Computed values

Q: What does DFT (r2SCAN) give for Cs3AgSe2 (space group R-3c)?
A: The magnetic moment is 0.00 μB/formula unit.